Task: estimate the DFT-r2SCAN result for CGa2Mo2 in P6_3/mmc.
Answer: isochoric heat capacity CV at T = 50 K 26.0 J/(mol K), isochoric heat capacity CV at T = 100 K 62.0 J/(mol K), isochoric heat capacity CV at T = 200 K 93.0 J/(mol K), isochoric heat capacity CV at T = 298 K 106.5 J/(mol K), isochoric heat capacity CV at T = 600 K 119.0 J/(mol K) and isochoric heat capacity CV at T = 1000 K 122.5 J/(mol K)

Q: What does r2SCAN+U give for monoclinic OTi?
A: The isochoric heat capacity CV at T = 50 K is 2.4 J/(mol K), the isochoric heat capacity CV at T = 100 K is 12.4 J/(mol K), the isochoric heat capacity CV at T = 200 K is 30.4 J/(mol K), the isochoric heat capacity CV at T = 298 K is 39.0 J/(mol K), the isochoric heat capacity CV at T = 600 K is 46.8 J/(mol K) and the isochoric heat capacity CV at T = 1000 K is 48.8 J/(mol K).
Experiment gives OTi (C2/m) a heat capacity of 39.96 J/(mol K) (s-A (low-temperature), 298 K).

Task: estimate the DFT-r2SCAN result for Mg3O6Se in R-3.
Answer: isochoric heat capacity CV at T = 50 K 9 J/(mol K), isochoric heat capacity CV at T = 100 K 47 J/(mol K), isochoric heat capacity CV at T = 200 K 128 J/(mol K), isochoric heat capacity CV at T = 298 K 176 J/(mol K), isochoric heat capacity CV at T = 600 K 226 J/(mol K) and isochoric heat capacity CV at T = 1000 K 241 J/(mol K)

Task: estimate the r2SCAN+rVV10 result for AsAuBa in P6_3/mmc.
Answer: isochoric heat capacity CV at T = 50 K 42.0 J/(mol K), isochoric heat capacity CV at T = 100 K 62.4 J/(mol K), isochoric heat capacity CV at T = 200 K 71.1 J/(mol K), isochoric heat capacity CV at T = 298 K 73.2 J/(mol K), isochoric heat capacity CV at T = 600 K 74.4 J/(mol K) and isochoric heat capacity CV at T = 1000 K 74.7 J/(mol K)

Task: estimate the r2SCAN+rVV10 result for C6H3Li2N3O7 in P2_1.
Answer: isochoric heat capacity CV at T = 50 K 57 J/(mol K), isochoric heat capacity CV at T = 100 K 111 J/(mol K), isochoric heat capacity CV at T = 200 K 193 J/(mol K), isochoric heat capacity CV at T = 298 K 254 J/(mol K), isochoric heat capacity CV at T = 600 K 380 J/(mol K) and isochoric heat capacity CV at T = 1000 K 452 J/(mol K)

Task: estimate the DFT-r2SCAN result for BaMg2S3 in Immm.
Answer: isochoric heat capacity CV at T = 50 K 35.4 J/(mol K), isochoric heat capacity CV at T = 100 K 81.6 J/(mol K), isochoric heat capacity CV at T = 200 K 123.6 J/(mol K), isochoric heat capacity CV at T = 298 K 136.8 J/(mol K), isochoric heat capacity CV at T = 600 K 146.4 J/(mol K) and isochoric heat capacity CV at T = 1000 K 148.2 J/(mol K)

Q: What does DFT-r2SCAN give for double perovskite Ca2InO6Os?
A: The isochoric heat capacity CV at T = 50 K is 28 J/(mol K), the isochoric heat capacity CV at T = 100 K is 84 J/(mol K), the isochoric heat capacity CV at T = 200 K is 160 J/(mol K), the isochoric heat capacity CV at T = 298 K is 198 J/(mol K), the isochoric heat capacity CV at T = 600 K is 234 J/(mol K) and the isochoric heat capacity CV at T = 1000 K is 243 J/(mol K).

Task: estimate the DFT-r2SCAN result for ZnBeSe2 in Pna21.
Answer: isochoric heat capacity CV at T = 50 K 23.6 J/(mol K), isochoric heat capacity CV at T = 100 K 51.2 J/(mol K), isochoric heat capacity CV at T = 200 K 76.8 J/(mol K), isochoric heat capacity CV at T = 298 K 87.2 J/(mol K), isochoric heat capacity CV at T = 600 K 96.4 J/(mol K) and isochoric heat capacity CV at T = 1000 K 98.4 J/(mol K)